DFT results

1. rock-salt rubidium chloride: DFT-PBEsol mean high-frequency relative permittivity 2.394, polarization-averaged long-wavelength refractive index 1.547, birefringence (ne − no) 0.000; vs experimental value: electronic permittivity 2.19 (rock-salt, square of optical refractive index), refractive index 1.4936 (cubic, at 589 nm)
2. Li₂InBr₃ (space group P4̄m2): r2SCAN+rVV10 5s-projected electron count per In site in the occupied bands 1.9, centroid of the occupied In 5s PDOS (E_VBM = 0) -2.16 eV, 5p-projected electron count per In site in the occupied bands 0.8, 4p-projected electron count per Br site in the occupied bands 5.6, centroid of the occupied Br 4p PDOS (E_VBM = 0) -1.98 eV
3. Zn₃In₄ (space group P6/mmm): DFT-r2SCAN g(EF) 0.34 per eV per atom
4. Pt₃Au₂Cu (space group P3̄m1): HSEsol density of states within about 0.2 eV of the Fermi energy 0.338 states/eV per atom
5. ZrFe₂Si₂ (space group I4/mmm), Zr 3d core level, reference: zirconium, in space group 194: DFT-r2SCAN BE relative to EF 179.35 eV, core-level shift 0.55 eV, core-level shift excluding final-state screening 0.40 eV, final-state contribution to the core-level shift 0.15 eV
6. Ca₂InSn (space group P2₁/m): DFT-r2SCAN partial DOS of Ca 3d states at EF per eV and Ca atom 0.30, partial DOS of In 5s states at EF per eV and In atom 0.014, partial DOS of In 5p states at EF per eV and In atom 0.58, partial DOS of Sn 5s states at EF per eV and Sn atom 0.007, partial DOS of Sn 5p states at EF per eV and Sn atom 0.25
7. CuC₆O₄N₆H₄ (space group P2₁/c), (0 1 0) facet: r2SCAN+rVV10 surface IP 6.5 eV
8. La2Ta2O7F2 (space group C2/m), holes: HSE06 with spin–orbit coupling S (900 K, doping 1e+18 cm⁻³) 770 uV/K, S (900 K, doping 1e+19 cm⁻³) 572 uV/K, S (900 K, doping 1e+20 cm⁻³) 374 uV/K, S (900 K, doping 1e+21 cm⁻³) 178 uV/K
9. MgCdInBi (space group Pmmm), -2.4% strain applied along the [001] axis: r2SCAN+SOC cell volume per atom 25 Å³ per atom
10. Mn2FeNi (space group Pmm2): MEAM (force field) softest optical mode frequency at q = 0 (negative if unstable) 117.2 1/cm
11. DyGa3 (space group R-3m): DFT-r2SCAN modulus of rigidity 49.6 GPa, Young modulus 123 GPa, negative ratio of transverse to axial strain 0.24, crystallographic density Dx 8.17 g/cm3, B 77.5 GPa, elastic anisotropy (universal index) 0.09
12. AgCuZrSe₃ (space group P2₁/m): DFT-r2SCAN stiffness matrix element C44 11.6 GPa, stiffness matrix element C55 27.0 GPa, stiffness matrix element C66 6.7 GPa, stiffness matrix element C15 -2.5 GPa, stiffness matrix element C25 -6.3 GPa, stiffness matrix element C35 5.1 GPa